When TaTiVSnS₈ [P2/m, monoclinic] is calculated with HSE06+D3(BJ) (remark: another spin order may be lower), the total spin moment is 2.00 μB per formula unit.

When LiSbS₂ [Pnma, orthorhombic] is calculated with DFT (r2SCAN), the total spin moment is 0.00 μB per formula unit.

We ran DFT (r2SCAN) on Sc3Bi2Te [I4/mmm] and found that its total spin moment is 0.00 μB per formula unit.

When cubic V₃Si is calculated with DFT (LDA), the total spin moment is 0.00 μB per formula unit.

When Pb₂LaCl₂F₅ [C2/m, monoclinic] is calculated with r2SCAN+rVV10, the total spin moment is 0.00 μB per formula unit.

We ran r2SCAN+rVV10 on Th₂ZrN₃Br₃ [Pmmn, orthorhombic] and found that its total spin moment is 0.00 μB per formula unit.

When VMo2S4 [C2/c] is calculated with DFT (r2SCAN), the total spin moment is 0.00 μB per formula unit.

We ran DFT-PBE on MnPdGe [P-62m] and found that its total spin moment is 3.30 μB per formula unit.

When Li₂HgSBr₂ [Cmc2₁, orthorhombic] is calculated with r2SCAN+rVV10, the total spin moment is 0.00 μB per formula unit.

We ran rSCAN on cubic perovskite EuTiO₃ (remark: other calculations of this phase find no net moment) and found that its total spin moment is 6.93 μB per formula unit.

We ran DFT (r2SCAN) on LiAu₂Ge [Fm3̄m, cubic] and found that its total spin moment is 0.00 μB per formula unit.

We ran r2SCAN+rVV10 on AlSiTe₃ [P3̄1m, trigonal] and found that its total spin moment is 0.00 μB per formula unit.

We ran r2SCAN+rVV10 on Sc₄C₂Cl₅ [C2/m, monoclinic] and found that its total spin moment is 0.00 μB per formula unit.

When Ba2HfOsO6 [Fm-3m] is calculated with DFT-PBEsol, the total spin moment is 2.0 μB per formula unit.

We ran r2SCAN0 on SrPd7BrF15 [R3] (remark: the magnetic order is undecided) and found that its total spin moment is 2.00 μB per formula unit.

When ScZr7 [P-6m2] is calculated with DFT (r2SCAN), the total spin moment is 0.00 μB per formula unit.

When NaOH [Cm, monoclinic] is calculated with DFT (r2SCAN), the total spin moment is 0.00 μB per formula unit.

When YZr3N4 [Pm-3m] is calculated with r2SCAN+rVV10, the total spin moment is 0.00 μB per formula unit.

When CeMg₂Rh [Cmcm, orthorhombic] is calculated with DFT (r2SCAN) (remark: the magnetic order is undecided), the total spin moment is 0.07 μB per formula unit.

When FeRu₃ [Pm3̄m, cubic] is calculated with DFT-PBEsol (remark: doubtful; other calculations of this phase find no net moment), the total spin moment is 0.90 μB per formula unit.

When Hg₂Os₂O₇ pyrochlore is calculated with DFT (r2SCAN), the total spin moment is 0.00 μB per formula unit.

When NaBa₂₄N₈F₂₃ [Cm, monoclinic] is calculated with r2SCANh, the total spin moment is 0.00 μB per formula unit.

When VSn₄Te₁₀ [P3̄m1, trigonal] is calculated with TASK (remark: another spin order may be lower), the total spin moment is 1.88 μB per formula unit.

When NaAlSnP₂ [Pnma, orthorhombic] is calculated with r2SCAN+rVV10, the total spin moment is 0.00 μB per formula unit.

We ran DFT-PBEsol on Mg₄Ce₂PtCu [Pm, monoclinic] (remark: another spin order may be lower) and found that its total spin moment is 1.67 μB per formula unit.

We ran PBEsol+SOC on Pt₄CoAl₅ [P4/mmm, tetragonal] (remark: another spin order may be lower) and found that its total spin moment is 0.65 μB per formula unit.

When beta-LiAg [Pm3̄m, cubic] is calculated with DFT-PBE, the total spin moment is 0.00 μB per formula unit.

We ran DFT (r2SCAN) on MnCrS2 [C2/m] and found that its total spin moment is 0.00 μB per formula unit.

We ran hybrid DFT (HSE06) on CuBe₄Te₃SeI [P1, triclinic] and found that its total spin moment is 0.00 μB per formula unit.

We ran r2SCAN+rVV10 on Lu₃Cu₃Sb₄ [I4̄3d, cubic] and found that its total spin moment is 0.00 μB per formula unit.

When Eu₄Se₃S [Pm3̄m, cubic] is calculated with DFT-PBEsol (remark: another spin order may be lower), the total spin moment is 27.74 μB per formula unit.

We ran DFT (r2SCAN) on Co₃N [P6₃22, hexagonal] and found that its total spin moment is 0.00 μB per formula unit.